Computed values

Formula  Symmetry  Case  Method  Remark  Result
Th3PoO8  Pm-3m  -  hybrid DFT (HSE06)  -  theoretical smallest valence-to-conduction band separation at the same k-point 4.82 eV; density 10.07 g/cm3; energy relative to competing phases 46 meV per atom
Ca2NiZn3Ga4  P-4m2  -  DFT (r2SCAN)  -  abs. cross section per particle volume (small sphere in water, 400–700 nm) 19 μm²/μm³; abs. cross section per particle volume (small sphere in water, 700–1350 nm) 5.1 μm²/μm³
cesium hexachlorogermanate (Cs2GeCl6)  Fm-3m  vacancy on the Cs sublattice  hybrid DFT (HSE06)  -  trap level Et − Ev (+1/-1) 1.22 eV; trap depth Ec − Et (+1/-1) 2.25 eV
Pd2Au3CoIn3  P-62m  at 5 gigapascals  DFT-PBEsol  -  magnetic moment per atom 0.16 Bohr magnetons per atom
Ca2ZnIn2  C2/m  -  DFT (r2SCAN)  -  Drude plasma energy ħΩ_p 3.77 eV; RMS Fermi velocity 5.23 ×10⁵ m/s; product of electrical resistivity ρ and carrier mean free path λ 19.3 ×10⁻¹⁶ Ω m²; min. plasma freq. 3.02 eV; largest principal value of ωp 4.58 eV; ρ0λ along the best axis 13.3 ×10⁻¹⁶ Ω m²
alpha-iron disilicide  -  Ir on the Si site, sublattice concentration 1/16  rev-vdW-DF2  -  near-Fermi-level density of states (DOS, window half-width ≈ 0.4 eV) 0.402 states/eV per atom
K3(CO3)2  Pnnm  -  DFT (r2SCAN)  -  E_form -1.72 eV atom⁻¹
K5AgO2Se  P4/mmm  -  r2SCAN+rVV10  -  energy above the ground-state hull 0.0 meV per atom; E_coh per atom 2.97 eV atom⁻¹; density 2.75 g/cm3
Bi4O7  P-1  -  r2SCAN+rVV10  -  magnetic moment per atom 0.00 Bohr magnetons per atom
NbW2VC4  Cmm2  -  DFT (r2SCAN)  -  density 11.12 g/cm3; average nearest-neighbor distance 2.176 Å; a 5.612 Å; lattice parameter b 5.853 Å; length of lattice vector c 5.086 Å; avg. NN distance at the V site (6 neighbors) 2.203 Å
beta-silver gallium oxide  -  -  DFT (r2SCAN)  -  lattice vibrational free energy at 50 K 55 meV per atom; lattice vibrational free energy at 100 K 51 meV per atom; lattice vibrational free energy at 200 K 35 meV per atom; lattice vibrational free energy at 298 K 10 meV per atom; lattice vibrational free energy at 600 K -104 meV per atom; lattice vibrational free energy at 1000 K -310 meV per atom
Ir2GaGe  P21/c  2 + 2 superlattice  DFT (r2SCAN)  -  density 14.55 g/cm3; average nearest-neighbor distance 2.503 Å; a 6.107 Å; lattice parameter b 6.676 Å; length of lattice vector c 5.899 Å; conventional unit cell angle β 90.02 degrees
Ca3MgO4  Cmmm  F on O's site, site 4i at 0 0.26 0, in the growth that favours it most  r2SCAN with HSE06 band edges  further charges may be stable  formation energy for EF in the middle of the band gap -0.86 eV
SrThBr6  R-3  -2% biaxial strain in the (0001) plane  DFT (r2SCAN)  -  lowest zone-centre optic mode frequency (negative when imaginary) 35.00 cm^-1; average high-frequency dielectric constant 3.209; polarization-averaged long-wavelength refractive index 1.791; optical anisotropy Δn (ne − no) 0.005
Co2NiGeSi2  P4/mmm  -  DFT-PBEsol  -  average volume per atom 11.1 Å³/atom
FeCo2Al4  I4/mmm  -  DFT (r2SCAN)  -  average volume per atom 13.1 Å³/atom
bixbyite indium oxide  Ia-3  Fe on the In site, Wyckoff position 8a (0, 0, 0)  hybrid DFT (HSE06)  further charges may be stable  zero-phonon line (ZPL) for electron capture at q = +1 2.02 eV; Franck–Condon relaxation energy on electron trapping by the +1 charge state 0.99 eV; average vibrational quantum for electron capture by a centre of charge +1 68 meV; lower bound on the Huang–Rhys factor S for electron capture in charge state +1 14.5; classical barrier for nonradiative electron capture in the +1 charge state 0.27 eV; peak photon energy emitted if electron capture by the +1 charge state is radiative 1.03 eV
Hf2Pt2Co2ZnGa  P-4m2  at 1.5 gigapascals  PBEsol+DMFT  -  long-time d-shell moment in the paramagnet (maximum over sites) 0.914 μB; max. d-shell μ_inst 1.563 μB; ratio of the quasiparticle effective mass to the band mass 2.791
Ca2BiNbO6  C2/m  -1% uniaxial strain along [010]  mBEEF  -  theoretical minimum direct band gap 2.353 eV
Y5Sc4Ga4  I4/m  -  DFT (r2SCAN)  -  magnetization 0.007 T; electron spin polarisation at εF -38 %
Pd5In  Cmmm  -  DFT (r2SCAN)  metallic, and in good metals electrons carry most of the heat  Pugh's ratio B/G 3.55; longitudinal sound velocity vL 4.50 km s⁻¹; transverse elastic wave velocity vt 2.04 km s⁻¹; average sound velocity 2.30 km s⁻¹; Debye characteristic temperature 274 K; lower limit of lattice thermal conductivity 0.76 W/mK
LaBSe3  Pna21  -  DFT (r2SCAN)  -  r²SCAN bandgap excluding SOC 2.23 eV
tetraarsenic triselenide (As4Se3)  R-3m  -  rev-vdW-DF2  -  K0 48 GPa
orthorhombic GeSe(100) covered by monoclinic La2Si2O7(001)  -  -  r2SCAN+rVV10 with HSE06 band edges  -  valence band offset Ev(La2Si2O7) − Ev(GeSe) -2.56 eV; conduction band offset Ec(La2Si2O7) − Ec(GeSe) 3.06 eV